* pyrochlore Tm$_2$Ti$_2$O$_7$: DFT-r2SCAN (remark: 4f levels left out) E_above_hull 16 meV atom⁻¹, theoretical density 7.26 g/cm^3; vs experiment: density 7010 kg/m³
* Na2SiS3 (P21/c): DFT-r2SCAN E_above_hull 0.0 meV atom⁻¹, atomization energy per atom 3.81 eV/atom, theoretical density 2.08 g/cm^3